Calculated properties

tetragonal Y3Si6N11 (P4bm, no. 100), negative charge carriers (e⁻)
functional: r2SCAN + spin-orbit coupling
Seebeck coefficient S at T = 900 K and doping concentration 1e+18 cm⁻³: -758 μV K⁻¹
Seebeck coefficient S at T = 900 K and doping concentration 1e+19 cm⁻³: -559 μV K⁻¹
Seebeck coefficient S at T = 900 K and doping concentration 1e+20 cm⁻³: -361 μV K⁻¹
Seebeck coefficient S at T = 900 K and doping concentration 1e+21 cm⁻³: -162 μV K⁻¹

fluoro-tremolite Ca2Mg5Si8O22F2
functional: HSE06 hybrid DFT
ion-clamped dielectric constant: 2.52
n: 1.59
birefringence Δn: 0.024
reflectance R (hν < E_g): 0.051
electronic polarizability volume: 36.1 Å³ per formula unit
measured: refractive index 1.581 (fluor-tremolite, monoclinic, at 589 nm, least principal value)